Computed values

compound, space group, method, spin magnetisation [T], experimental value
Rb₃CuF₅, "P4/mbm, No. 127", r2SCAN + SOC, 0.07, -
Mn₂Ni₉Bi, "P4/mmm, No. 123", r2SCAN + SOC, 0.97, -
NiIr₂Zn, "C2/m, No. 12", r2SCAN + SOC, 0.26, -
Ni3Rh4, Immm, r2SCAN + SOC, 0.80, -
CoPd₅As, "P4/mmm, No. 123", r2SCAN + SOC, 0.32, -
Ni₇Cu₃, "C2/m, No. 12", r2SCAN + SOC, 0.44, "Cu0.3Ni0.7 (alloy): saturation magnetisation 0.17 T (150 K, 23.4 nm thick film, at 4.5 kOe, polarized neutron reflectometry)"
VCoNiZn, "P4mm, No. 99", r2SCAN + SOC, 0.52, -
ZrCo₅B₂, "Immm, No. 71", r2SCAN + SOC, 0.83, -
YCoCuGe₂, "I4̄m2, No. 119", r2SCAN + SOC, 0.22, -
BaNiRuAs₂, "I4̄m2, No. 119", r2SCAN + SOC, 0.06, -
NiRh₄Pt₄, "I4/mmm, No. 139", r2SCAN + SOC, 0.47, -
LaCo₅Zn₇, "Imm2, No. 44", r2SCAN + SOC, 0.45, -
Sc₂TaCo₃, "Cmmm, No. 65", r2SCAN + SOC, 0.27, -
VCrIrPt, "Pmmm, No. 47", r2SCAN + SOC, 0.31, -
Ti4VMn5, P4/mmm, r2SCAN + SOC, 0.32, -
Ni₂Rh₅Pt, "I4/mmm, No. 139", r2SCAN + SOC, 0.58, -
Cr₂NiRh₆, "Fmmm, No. 69", r2SCAN + SOC, 0.19, -
MgTi₂V, "P4/mmm, No. 123", r2SCAN + SOC, 0.19, -
Cr3CAs, Cmcm, r2SCAN + SOC, 0.55, -
Mn₂TiGe, "Fm3̄m, No. 225", r2SCAN + SOC, 1.01, -
CrNi12Ge3, P4/mmm, r2SCAN + SOC, 0.12, -
Ni₅Pt, "P4/mmm, No. 123", r2SCAN + SOC, 0.69, -
Mg₂NiPd₉, "P4/mmm, No. 123", r2SCAN + SOC, 0.14, -
Ti₄MoCo₃, "P4/mmm, No. 123", r2SCAN + SOC, 0.21, -